Calculated properties

According to r2SCAN, δ-Al<sub>3</sub>FeSi<sub>2</sub> [Pbcn] has a rms displacement at 298 K (Si, a) of 0.076 Å, a rms displacement at 298 K (Si, b) of 0.074 Å and a rms displacement at 298 K (Si, c) of 0.081 Å.

According to r2SCAN+rVV10 shifted to the HSE06 gap, rhombohedral thallium strontium telluride Tl<sub>2</sub>SrTe<sub>2</sub> [R-3m] has a refractive index at long wavelengths of 3.00, an electronic permittivity of 9.00, a refractive index at 589 nm of 3.55, a birefringence at long wavelengths of 0.099, a birefringence at 589 nm of 0.148 and an onset of direct absorption at 1 per μm of 2.39 eV.

According to PBEsol, BaCaPt2Ga2 [C2/m] has a lattice constant a of 7.654 Å, a lattice constant b of 4.419 Å, a lattice constant c of 8.093 Å, a density of 8.579 g/cm³, a mean distance to the nearest neighbour of 2.787 Å and a mean distance from Ca to its 12 nearest neighbours of 3.043 Å.

At the r2SCAN level, tetragonal Li<sub>2</sub>BF<sub>5</sub> [I4<sub>1</sub>/amd] shows a field gradient Vzz (Li) of -0.28 ×10²¹ V/m², a field gradient's asymmetry (Li) of 0.44, a quadrupole coupling size (Li) of 0.269 MHz, a highest NQR line (Li) of 0.139 MHz, a field gradient Vzz (B) of 0.082 ×10²¹ V/m² and a field gradient's asymmetry (B) of 0.00.